crystal	symmetry	functional	remark	result
Cr3Mo2N6W	Cm, #8	PBEsol	-	cell volume V 214.7 Å³; number of atoms in the cell 24
TaTiRu2Co2	Imm2	r²SCAN	-	conventional cell volume 164.3 Å³; number of atoms in the cell 12; volume per atom 13.69 Å³
IO3Rb	R3m, #160	PET-OMAD-S (machine-learned potential)	-	cell volume V (hexagonal axes) 266.7 Å³; number of formula units Z 3
green phase BaCuO5Y2	-	PBE0	-	unit cell volume 490.7 Å³; number of formula units Z 4
BLi2	Cmcm, #63	r²SCAN	-	cell volume (Z = 4) 162.7 Å³
GeO	P2_13, #198	PBEsol	-	unit cell volume 112.9 Å³; number of atoms in the cell 8
Bi4MgTe7	P-3m1, #164	HSE06	-	unit cell volume 415.4 Å³; number of formula units Z 1
Li4Ni3O6	C2/m, #12	r²SCAN	-	conventional cell volume (Z = 2) 227.2 Å³; volume per atom 8.740 Å³
Al2BLaRu2	P4/mmm, #123	r²SCAN	-	cell volume 100.7 Å³; number of atoms in the cell 6
OV2	P-3m1, #164	PBEsol	-	unit-cell volume (3 atoms) 30.73 Å³; volume per atom 10.24 Å³
zinc-blende SnC	F-43m	vdW-DF-cx	-	unit-cell volume 128.7 Å³; number of formula units Z 4
Ag5CuIn2	Pmm2, #25	MACE-MPA-0 (machine-learned potential)	-	cell volume V (Z = 1) 145.7 Å³; volume per atom 18.21 Å³
AgAl3Au2Ca3	P-62m, #189	r²SCAN	-	unit-cell volume (Z = 1) 193.9 Å³; volume per atom 21.55 Å³
I4LaRb	C2/c, #15	r2SCAN+rVV10	-	unit cell volume (Z = 4) 1412 Å³
Mn2S5SiZn	Cmm2, #35	r2SCAN+rVV10	-	volume of the unit cell (Z = 8) 1513 Å³
AgBaF4	I4/mcm, #140	r2SCAN+rVV10	-	unit cell volume (Z = 4) 415.9 Å³; volume per atom 17.33 Å³
MgSe2Sn	P-3m1, #164	CAM-B3LYP	-	unit cell volume 98.67 Å³; number of atoms in the cell 4; volume per atom 24.67 Å³
CoO6WZn2	R3, #146	r2SCAN+U	-	unit cell volume (hexagonal axes) 322.2 Å³; number of formula units Z 3
CoCu2Ni4	C2/m, #12	HSE06	doubtful: the cell isn't fully relaxed	unit cell volume (14 atoms) 163.2 Å³
Bi8TeSe5	P2/m	GFN1-xTB (tight binding)	-	cell volume 393.0 Å³; number of formula units Z 1; volume per atom 28.07 Å³
NZP-type O12P3RbTi2	-	MS2	-	unit cell volume (hexagonal axes) 1422 Å³; number of atoms in the cell 108
MoReSe4	P-6m2, #187	PBE+D3(BJ)	-	conventional cell volume (6 atoms) 116.5 Å³; volume per atom 19.41 Å³
Sr2ZrTiN4	P4mm	PBEsol	-	conventional cell volume 123.1 Å³; number of formula units Z 1
Al2As5Ga2In	Imm2, #44	SevenNet-l3i5 (machine-learned potential)	-	cell volume V (20 atoms) 498.2 Å³; volume per atom 24.91 Å³
S5SeSr4	Cm, #8	PBEsol	-	unit cell volume 501.7 Å³; number of atoms in the cell 20; volume per atom 25.09 Å³
MgPb2SnTe4	C2/m, #12	LDA	-	cell volume V 483.4 Å³; number of formula units Z 2
Mg2Al3GaO8	R-3m	r²SCAN	-	unit-cell volume (hexagonal axes, 42 atoms) 405.8 Å³; volume per atom 9.662 Å³
Al2CuTi	P4/mmm, #123	PBEsol	-	unit-cell volume 57.38 Å³; number of atoms in the cell 4
AlGaTi12Zn2	Fm-3, #202	PBEsol	-	cell volume 1002 Å³; number of atoms in the cell 64; volume per atom 15.66 Å³
TiSnAs2Te2	Imm2	PBE	-	cell volume (Z = 2) 288.0 Å³; volume per atom 24.00 Å³
As2FeV	Pmc2_1, #26	HSE06	-	volume of the conventional unit cell 121.5 Å³; number of atoms in the cell 8
rhombohedral Bi2Se3	R-3m, #166	rev-vdW-DF2	-	volume of the conventional unit cell (hexagonal axes) 435.6 Å³; number of formula units Z 3